First-principles data

According to MACE-MPA-0 (machine-learned potential), TaAl intermetallic (P63/mmc, no. 194) has a unit cell volume (4 atoms) of 67.84 Å³.

At the DFT-r2SCAN level, the calcium zirconium oxide Ca2Zr3O8 (C2/m, no. 12) shows a unit cell volume of 372.1 Å³ and a number of formula units Z of 2.

According to TM, Pd7Ir intermetallic (Fm-3m, no. 225) has a unit cell volume (32 atoms) of 466.6 Å³.

At the DFT-PBEsol level, Ba4Co intermetallic (Fdd2, no. 43) shows a unit cell volume (Z = 8) of 1820 Å³.

According to DFT-PBEsol, SiSSe (Cc, no. 9) has a unit cell volume of 283.7 Å³ and a number of formula units Z of 4.

According to DFT-PBEsol, Zn2Ni2Co3FeN2 (Fmmm, no. 69) has a unit cell volume of 405.6 Å³, a number of formula units Z of 4 and a volume per atom of 10.14 Å³.

At the MACE-MPA-0 (machine-learned potential) level, Ba2HgB2O6 (R-3m) shows a unit cell volume (hexagonal axes) of 485.9 Å³ and a number of formula units Z of 3.

At the DFT-HSE06 level, Pt4SeS3 (I-42m, no. 121) shows a unit cell volume of 309.7 Å³, a number of formula units Z of 2 and a volume per atom of 19.36 Å³.

According to EAM (force field), ZrPdAg intermetallic (P63/mmc, no. 194) has a unit cell volume (6 atoms) of 112.1 Å³.

At the PET-OMat-S (machine-learned potential) level, the calcium copper silicide CaCu2Si2 (I4/mmm, no. 139) shows a unit cell volume of 163.0 Å³ and a number of atoms in the cell of 10.

At the DFT-PBEsol level, Mo2PtNi intermetallic (Pmmm, no. 47) shows a unit cell volume of 55.58 Å³ and a number of formula units Z of 1.

According to DFT-r2SCAN, thallium antimony sulfide (P21, no. 4) has a unit cell volume (Z = 2) of 239.0 Å³.

At the DFT-r2SCAN level, the niobium molybdenum boride Nb3Mo3B4 (Amm2, no. 38) shows a unit cell volume (Z = 2) of 240.0 Å³.

According to r2SCANh, the potassium barium niobium sulfide KBaNbS4 (I-4, no. 82) has a unit cell volume of 431.8 Å³ and a number of formula units Z of 2.

At the SCAN0 level, ordered Ge0.25Si0.75 (Pmmn, no. 59) shows a unit cell volume (8 atoms) of 162.5 Å³.

According to DFT-r2SCAN, Fe6Pt3PdNi2 intermetallic (P4/mmm, no. 123) has a unit cell volume of 156.4 Å³ and a number of formula units Z of 1.

According to MS2, Mg3SeTe2 (P3m1, no. 156) has a unit cell volume of 186.7 Å³ and a number of atoms in the cell of 6.

According to DFT-PBEsol, the scandium titanium oxide Sc2TiO (P63/mmc, no. 194) has a unit cell volume of 123.9 Å³ and a number of atoms in the cell of 8.

According to DFT-PBEsol, the lanthanum titanium platinum germanide LaTiPt2Ge2 (P-3m1, no. 164) has a unit cell volume (6 atoms) of 112.1 Å³.

At the DFT-r2SCAN level, the titanium niobium carbide TiNb5C6 (C2/m, no. 12) shows a unit cell volume (Z = 2) of 265.7 Å³ and a volume per atom of 11.07 Å³.

At the DFT-r2SCAN level, FeNi3Cu4 (C2/m) shows a unit cell volume (16 atoms) of 178.2 Å³.

According to DFT (LDA), PtCu2Al4 intermetallic (Cmmm, no. 65) has a unit cell volume (Z = 2) of 198.0 Å³.

According to DFT-r2SCAN, the strontium manganese phosphide SrMn2P2 (I4/mmm, no. 139) has a unit cell volume of 197.5 Å³ and a number of formula units Z of 2.

At the DFT-r2SCAN level, the calcium tantalum niobium oxide Ca3Ta2Nb4O12 (Pmm2, no. 25) shows a unit cell volume (42 atoms) of 526.7 Å³.